First-principles data

Cd$_2$SnSiP$_4$ [I$\bar{4}$], Ag dopant on a Cd site
functional: r²SCAN, against HSE06's band edges
E$_A$ − E$_V$: 0.63 eV
ionization energy of the deepest defect level, measured from the nearer band edge: 0.63 eV

Mg$_2$CdTe$_3$ [Pnnm], Li dopant on a Mg site
functional: r²SCAN+rVV10, against HSE06's band edges
E$_A$ − E$_V$: 0.63 eV
ionization energy of the deepest defect level, measured from the nearer band edge: 0.63 eV

Ba4ZrSe6 [R-3c], K on Ba's site
functional: r²SCAN, against HSE06's band edges
E$_A$ − E$_V$: 0.37 eV
ionization energy of the deepest defect level, measured from the nearer band edge: 0.37 eV
acceptor PL peak energy: 1.43 eV
classical capture barrier: 0.99 eV

ordered BeSe$_{0.5}$S$_{0.5}$ [I$\bar{4}$2d], Li dopant on a Be site
functional: r²SCAN, against HSE06's band edges
E$_A$ − E$_V$: 0.77 eV
ionization energy of the deepest defect level, measured from the nearer band edge: 0.77 eV

AgHg$_2$InS$_4$ [Cm], Cd dopant on an In site
functional: r²SCAN+rVV10, against HSE06's band edges
E$_A$ − E$_V$: 0.07 eV
ionization energy of the deepest defect level, measured from the nearer band edge: 0.07 eV

Bi2MgO4 [P42/mbc], Pb on Bi's site
functional: r²SCAN, against HSE06's band edges
E$_A$ − E$_V$: 1.09 eV
ionization energy of the deepest defect level, measured from the nearer band edge: 1.09 eV
classical capture barrier: 0.53 eV

K$_2$Zn$_2$O$_3$ [P2$_1$/c], H in an interstitial position
functional: r²SCAN, against HSE06's band edges
E$_A$ − E$_V$: 3.14 eV
formation energy of interstitial H⁺ with the Fermi level at the valence band maximum (H$_2$ gas reference): -1.14 eV

Li5TaO5 [C2/m], Zr on Ta's site
functional: r²SCAN, against HSE06's band edges
E$_A$ − E$_V$: 1.40 eV
ionization energy of the deepest defect level, measured from the nearer band edge: 1.40 eV